Simulation summary

DFT-PBEsol predicts that Be1 Se2 Zn1 (R3m, no. 160) (+0.5% biaxial strain in the (0001) plane) has a strain along the (0001) plane normal of -0.273 %.
DFT-PBEsol gives ordered Mg0.5Zn0.5Se (P3m1, no. 156) (-1% biaxial strain in the (0001) plane) a strain along the (0001) plane normal of 0.771 %.
DFT (r2SCAN) gives hexagonal diamond silicon (+2% biaxial strain in the (0001) plane) a strain along the (0001) plane normal of -0.563 %.
DFT (r2SCAN) gives H6 La1 O6 Y1 (P-6, no. 174) (-1.2% biaxial strain in the (0001) plane) a strain along the (0001) plane normal of 0.893 %.
DFT-PBEsol predicts that TiSiC2 (R3m) (+1% biaxial strain in the (0001) plane) has a strain along the (0001) plane normal of -0.552 %.
DFT-PBEsol predicts that delafossite AgInO2 (R-3m) (+2.4% biaxial strain in the (0001) plane) has a strain along the (0001) plane normal of -1.366 %.
DFT-PBEsol predicts that N2 V1 Zr1 (P-3m1, no. 164) (-4.5% biaxial strain in the (0001) plane) has a strain along the (0001) plane normal of 2.956 %.
DFT-PBEsol predicts that Fe1 Ni1 (R-3m, no. 166) (+0.5% biaxial strain in the (0001) plane) has a strain along the (0001) plane normal of -0.253 %.
PBE+D3(BJ) predicts that 2H-SnS2 (P-3m1) (-0.5% biaxial strain in the (0001) plane) (remark: doubtful) has a strain along the (0001) plane normal of 0.685 %.
DFT-PBEsol gives Ba2N (R-3m) (+3% biaxial strain in the (0001) plane) a strain along the (0001) plane normal of -0.929 %.
DFT (r2SCAN) gives As2 B1 Ga1 (R3m, no. 160) (-2.25% biaxial strain in the (0001) plane) a strain along the (0001) plane normal of 0.791 %.
DFT-PBEsol gives ordered Sn0.5Ge0.5S0.5Se0.5 (R3m, no. 160) (-1.5% biaxial strain in the (0001) plane) a strain along the (0001) plane normal of 1.745 %.
DFT-PBEsol gives Na1 O2 Tl1 (R-3m, no. 166) (-1% biaxial strain in the (0001) plane) a strain along the (0001) plane normal of 0.762 %.
DFT (r2SCAN) predicts that magnesium antimonide (Mg3Sb2) (P-3m1, no. 164) (-1.5% biaxial strain in the (0001) plane) has a strain along the (0001) plane normal of 0.761 %.
PBE+D3(BJ) predicts that ordered In0.5Ga0.5S0.5Se0.5 (P-3m1, no. 164) (+1.2% biaxial strain in the (0001) plane) has a strain along the (0001) plane normal of -0.767 %.